DFT-HSE06 predicts that the Ga_{Mg} (q = 0) defect in Ga3LaMg4 (P4/mmm, no. 123) (32-atom cell, from the pure elements) (remark: doubtful: it includes the strain energy of another functional's geometry) has an E_form of -0.12 eV.
DFT-r2SCAN predicts that Cu5La2Ni4 (Fmmm, no. 69) has a Cu 3d orbital occupancy per atom of 9.7 and a band center ε_3d − E_F of occupied Cu states of -3.15 eV.
vdW-DF2 predicts that Zr2PtPd3Si4 (P-4m2) has a cell volume per atom of 17.7 Å3/atom.
DFT-r2SCAN predicts that Nb2Ru5Ir (Pbam) has an average interband ε₂ between 800 and 2500 nm of 48.
DFT-r2SCAN predicts that the (101) surface of Ag2As2Ba (I4/mmm, no. 139) (As-terminated, with Ag beneath) has a tensile surface stress τ averaged over in-plane directions of 1.0 N/m.
vdW-DF-C09 gives the (100) surface of CNO2Sc4 (I4/mmm, no. 139) (11.2 Å film) (remark: doubtful: it includes the strain energy of another functional's geometry) a surface energy γ of 1.52 J m⁻².
Experimentally, PbZrO3 (Pbam) has a density of 8.3 g/cm³. DFT-r2SCAN predicts that lead zirconate (PbZrO3) (P4mm, no. 99) has a distance to the convex hull of 48 meV atom⁻¹, a cohesion energy of 6.10 eV/atom, a theoretical density of 7.86 g cm⁻³ and a ΔH_f (incl. SOC) of -2.632 eV/atom.
vdW-DF3-opt1 predicts that a neutral Au interstitial in Sr2Au2Ge3 (P21/m) (28-atom cell, from the pure elements) (remark: doubtful: it includes the strain energy of another functional's geometry) has an E_form of 0.70 eV.
DFT-r2SCAN predicts that V3Cr7 (C2/m) has a theoretical density of 6.68 g cm⁻³.
DFT-r2SCAN gives CrNbO6Sn (P4_2nm, no. 102) an elastic shear modulus of 105 GPa and a Young's modulus of 273 GPa.
HSE06+SOC predicts that free carriers (electrons) in KLa2NbO6 (C2/m, no. 12) has a Seebeck coefficient at 900 K and a carrier concentration of 1e+18 cm⁻³ of -729 uV/K, a Seebeck coefficient at 900 K and a carrier concentration of 1e+19 cm⁻³ of -530 uV/K, a Seebeck coefficient at 900 K and a carrier concentration of 1e+20 cm⁻³ of -332 uV/K and a Seebeck coefficient at 900 K and a carrier concentration of 1e+21 cm⁻³ of -137 uV/K.
DFT-r2SCAN predicts that O6ScSr2Ta (Fm-3m, no. 225) has a distance to the convex hull of 20 meV atom⁻¹, a cohesion energy of 6.74 eV/atom, a theoretical density of 6.23 g cm⁻³ and a ΔH_f (incl. SOC) of -3.481 eV/atom.
DFT-r2SCAN predicts that CuGa2LaPt (P4/nmm, no. 129) has a cell volume per atom of 18.6 Å3/atom.
DFT-r2SCAN gives the 119Sn nuclear gamma resonance (NGR) spectrum of FeO6SnSr2 (Fm-3m, no. 225) a Sn Mössbauer shift δ (w.r.t. CaSnO3 or SnO2) of 0.14 mm/s and a quadrupole splitting ΔE_Q of Sn of 0.00 mm/s.
linear response in r2SCAN predicts that EuGe2-type barium disilicide has an electron-phonon interaction constant λ of 0.35.
r2SCAN+rVV10 predicts that As3OSr3Ta (Pnma, no. 62) has an average Sr Bader charge of 1.48 e, an average Ta Bader charge of 1.75 e, an average As Bader charge of -1.62 e and an average O Bader charge of -1.33 e.